DFT results

SmBiW2O9 in Pnma
functional: revTPSS
unit cell volume: 741.5 Å³
number of atoms in the cell: 52

Hf2In4Ga in P4/mbm
functional: PET-OMAD-S (machine-learned potential)
unit cell volume: 304.4 Å³
number of formula units Z: 2

B11 ZrAg in P4/nmm
functional: EAM (force field)
remark: doubtful: it relaxed to a cell whose proportions differ from the given one's by over 8%
unit cell volume: 81.42 Å³
number of formula units Z: 2

orthorhombic Tl2GeO3 in Cmc2_1, orthorhombic
functional: r2SCAN
unit cell volume: 450.5 Å³
number of atoms in the cell: 24